{"formula": "Co2GaAl", "sg": "P4/mmm", "xc": "SevenNet-l3i5 (machine-learned potential)", "unit cell volume [Å³]": 47.21, "number of atoms in the cell": 4}
{"formula": "RaAl4", "sg": "I4/mmm", "xc": "r2SCAN", "unit cell volume (10 atoms) [Å³]": 246.8}
{"formula": "lanthanum copper oxysulfide", "sg": "P4/nmm", "xc": "PBEsol", "unit cell volume [Å³]": 129.9, "number of formula units Z": 2}
{"formula": "Hf2SnSSe5", "sg": "Cm", "xc": "SevenNet-0+D3(BJ) (machine-learned potential)", "unit cell volume (18 atoms) [Å³]": 430.9}
{"formula": "NaAgS", "sg": "F-43m", "xc": "PBEsol", "unit cell volume [Å³]": 238.8, "number of formula units Z": 4, "volume per atom [Å³]": 19.90}
{"formula": "LaMn2", "sg": "Fd-3m", "xc": "PET-OMat-S (machine-learned potential)", "remark": "not the ground state", "unit cell volume [Å³]": 422.8, "number of atoms in the cell": 24}
{"formula": "Y2RhIr4AlB2", "sg": "P4/mbm", "xc": "r2SCAN", "unit cell volume (Z = 2) [Å³]": 283.6, "volume per atom [Å³]": 14.18}
{"formula": "thallium iridate", "sg": "Imma", "xc": "r2SCAN", "unit cell volume (Z = 4) [Å³]": 539.9}
{"formula": "TiPdS2", "sg": "P-6m2", "xc": "MACE-MPA-0 (machine-learned potential)", "unit cell volume (4 atoms) [Å³]": 73.45}
{"formula": "CsKF3", "sg": "P2_1/m", "xc": "r2SCAN", "unit cell volume [Å³]": 208.2, "number of atoms in the cell": 10}
{"formula": "PdAgO2", "sg": "R-3m", "xc": "HSE06", "unit cell volume (hexagonal axes, Z = 3) [Å³]": 162.0, "volume per atom [Å³]": 13.50}
{"formula": "K2ZnSn2Se6", "sg": "P4/ncc", "xc": "B3LYP", "unit cell volume [Å³]": 1510, "number of formula units Z": 4}